{"compound": "ScHf4N4", "space_group": "No. 87", "system": "(0 0 1) face, 9.0 Å film", "method": "BLYP", "average DOS within approximately ±0.2 eV of the Fermi level [states/eV per atom]": 0.430}